Simulation summary

At the r²SCAN+rVV10 level, Eu2Y (space group #139) shows a net magnetic moment of 0.00 μB/formula unit.